{"formula": "ZrN (B₁) under conditions of nitrogen richness 0.5", "xc": "VASP (PBEsol)", "share of {100} facets [%]": 99.1, "mean work function [eV]": 2.47, "spread of the work function [meV]": 452, "mean surface stress [N/m]": 4.26}
{"formula": "AgZn (B₂) under conditions of zinc richness 0.49", "xc": "VASP (PBEsol)", "share of {100} facets [%]": 13.8, "share of the leading facets [%]": 79.8, "spread of the work function [meV]": 131, "mean surface stress [N/m]": 2.17}